DFT results

La2PdGa3 (Fmmm, orthorhombic) | r2SCAN+rVV10 | magnetic moment per formula unit 0.00 μB
ScTiH3 (P4/nmm, tetragonal) | LDA | magnetic moment per formula unit 0.00 μB
SrRuAlO6 (P312, trigonal) | r²SCAN (remark: other calculations of this phase find no net moment) | magnetic moment per formula unit 1.00 μB
ScZr2Co9 (R-3m, rhombohedral) | r²SCAN | magnetic moment per formula unit 11.50 μB
VAu5 (P2/m, monoclinic) | GGA-PBEsol | magnetic moment per formula unit 0.00 μB
D019 Mn3Ge | MS-PBEl | magnetic moment per formula unit 9.82 μB
perovskite-type RbTaO3 | r²SCAN | magnetic moment per formula unit 0.00 μB
cubic perovskite SrFeO3 | LDA | magnetic moment per formula unit 3.16 μB
Fr2NaCeBr6 (Fm-3m) | r2SCAN+U | magnetic moment per formula unit 1.0 μB
HgZnPo2 (I-42d) | r2SCAN+rVV10 | magnetic moment per formula unit 0.00 μB
CsReF6 (R-3, rhombohedral) | r²SCAN | magnetic moment per formula unit 2.0 μB
RbCo2F7 (P2/c) | r2SCAN+U | magnetic moment per formula unit 0.00 μB
Hg2GeS4 (I-42m, tetragonal) | HSE | magnetic moment per formula unit 0.00 μB
Y2Co3Ni (R-3m, rhombohedral) | r²SCAN | magnetic moment per formula unit 3.09 μB
BaCuGe (P63/mmc) | GGA-PBEsol | magnetic moment per formula unit 0.00 μB
HoSe (I4/mmm, tetragonal) | GGA-PBEsol | magnetic moment per formula unit 0.00 μB
CoAu2CuBi2 (C2/m, monoclinic) | GGA-PBEsol | magnetic moment per formula unit 0.00 μB
Bi2MgCd2Br12 (P-31m) | r²SCAN | magnetic moment per formula unit 0.00 μB
Mg2FeV2O8 (Cmce) | PBE+U (remark: another spin order may be lower) | magnetic moment per formula unit 4.00 μB
cubic perovskite BaCrO3 (Pm-3m, cubic) | LDA (remark: not the ground state) | magnetic moment per formula unit 1.92 μB
KAs2F7 (Fmm2, orthorhombic) | r2SCAN+rVV10 | magnetic moment per formula unit 0.00 μB
LiCe3Pa3S8 (R-3m, rhombohedral) | r²SCAN | magnetic moment per formula unit 6.67 μB
Nb4WSi3 (I4/mcm, tetragonal) | r²SCAN | magnetic moment per formula unit 0.00 μB
CsSb (I4/mmm, tetragonal) | r2SCAN+rVV10 | magnetic moment per formula unit 0.00 μB